Bi6ZnO15P2 [C2, monoclinic], Zn-on-Bi antisite, 4c site at fractional coordinates (0.03, 0.54, 0.74), growth optimized for forming this defect
functional: r2SCAN with HSE06 band edges
defect formation energy at mid-gap: 1.25 eV

BaAsF7 [P-1, triclinic], F vacancy, 2i site at (0.29, 0.58, 0.6), under the growth conditions most favorable for the defect
functional: r2SCAN with HSE06 band edges
remark: further charges may be stable
defect formation energy at mid-gap: 0.15 eV

YBO2Se [Cmc21, orthorhombic], substitutional Zr impurity at the Y site, Δμ at the growth limit of lowest defect ΔHf
functional: r2SCAN with HSE06 band edges
defect formation energy at mid-gap: 0.84 eV

AcSF [P4/nmm, tetragonal], Ac vacancy, Δμ at the growth limit of lowest defect ΔHf
functional: r2SCAN with HSE06 band edges
remark: further charges may be stable
defect formation energy at mid-gap: 2.62 eV

hexagonal WSi2, substitutional Al impurity at the Si site, Δμ at the growth limit of lowest defect ΔHf
functional: r2SCAN with HSE06 band edges
remark: Its formation energy is below zero at every Fermi level, so either the crystal takes up this defect in bulk, or a competing phase that would limit it isn't listed
defect formation energy at mid-gap: -0.62 eV

Cu2AgPS4 [Pmn21, orthorhombic], substitutional vanadium impurity at the Cu site, Δμ at the growth limit of lowest defect ΔHf
functional: r2SCAN with HSE06 band edges
defect formation energy at mid-gap: 2.58 eV

tetradymite (Bi2Te2S), Te-on-S antisite, Δμ at the growth limit of lowest defect ΔHf
functional: r2SCAN+rVV10 with HSE06 band edges
defect formation energy at mid-gap: 0.30 eV

cinnabar-type HgSe [P3221, trigonal], Se vacancy, Δμ at the growth limit of lowest defect ΔHf
functional: r2SCAN+rVV10 with HSE06 band edges
remark: further charges may be stable
defect formation energy at mid-gap: 0.81 eV

InCuSrS3 [P21/m, monoclinic], Sr vacancy, Δμ at the growth limit of lowest defect ΔHf
functional: r2SCAN with HSE06 band edges
remark: further charges may be stable
defect formation energy at mid-gap: -0.15 eV

B2CS [I-42d], P on C's site, in the growth that favours it most
functional: r2SCAN with HSE06 band edges
defect formation energy at mid-gap: 1.63 eV

BeHgSe2 [Pna21, orthorhombic], substitutional Li impurity at the Be site, Δμ at the growth limit of lowest defect ΔHf
functional: r2SCAN with HSE06 band edges
remark: further charges may be stable
defect formation energy at mid-gap: 0.15 eV

ZnCa2N2 [I4/mmm, tetragonal], Ca-on-Zn antisite, Δμ at the growth limit of lowest defect ΔHf
functional: r2SCAN with HSE06 band edges
defect formation energy at mid-gap: 2.01 eV

WAcTmO6 [P312, trigonal], substitutional Zr impurity at the Tm site, Δμ at the growth limit of lowest defect ΔHf
functional: r2SCAN with HSE06 band edges
remark: further charges may be stable
defect formation energy at mid-gap: -1.05 eV

Be2Si2As3P [C2, monoclinic], interstitial H atom, Δμ at the growth limit of lowest defect ΔHf
functional: r2SCAN with HSE06 band edges
defect formation energy at mid-gap: 1.99 eV

CaAl2Si2-type BaCd2As2 [P-3m1], interstitial Cd, in the growth that favours it most
functional: r2SCAN+rVV10 with HSE06 band edges
remark: further charges may be stable
defect formation energy at mid-gap: 1.61 eV

AgK5O2S [P4/mmm, tetragonal], substitutional Sr impurity at the Ag site, Δμ at the growth limit of lowest defect ΔHf
functional: r2SCAN+rVV10 with HSE06 band edges
defect formation energy at mid-gap: 1.56 eV